{"compound": "monoclinic Rb4HCl2Br", "space_group": "P2/m", "system": "+0.5% uniaxial strain along [100]", "method": "B1WC", "calculated smallest direct gap [eV]": 4.838}
{"compound": "monoclinic Rb5HBr3F", "space_group": "Cm", "method": "HSE", "calculated smallest direct gap [eV]": 4.467, "hole mass (harmonic mean over directions) [m_e]": 7.156, "shear modulus (Hill average) [GPa]": 6.14, "Young's modulus (Hill average) [GPa]": 15.68, "Poisson's ratio (Hill average)": 0.276, "longitudinal speed of sound in a polycrystal [km/s]": 2.495}